{"compound": "Cu2PrSi", "space_group": "#63", "method": "r2SCAN meta-GGA", "ΔE_f [eV/atom]": -0.4}
{"compound": "TiGe3O8", "space_group": "P3121", "method": "HSE06 hybrid DFT", "ΔE_f [eV/atom]": -2.0}
{"compound": "Sn3Ni8Mn5", "space_group": "#221", "method": "r2SCAN meta-GGA", "ΔE_f [eV/atom]": -0.2}
{"compound": "Ni2LaP2", "space_group": "#139", "method": "r2SCAN meta-GGA", "ΔE_f [eV/atom]": -1.1}